compound; symmetry; method; result
SrGaSn; P3m1; r2SCAN meta-GGA; "volume of the conventional unit cell 86.49 Å³; number of atoms in the cell 3; volume per atom 28.83 Å³"
Zn4Se3O; P-43m; PET-OMAD-S (machine-learned potential); "unit cell volume 154.1 Å³; number of atoms in the cell 8; volume per atom 19.26 Å³"
CsAgF2; R-3m, no. 166; revPBE; cell volume V (hexagonal axes, Z = 3) 257.7 Å³
Ce3Si2; P4/mbm; r2SCAN meta-GGA; cell volume (10 atoms) 256.6 Å³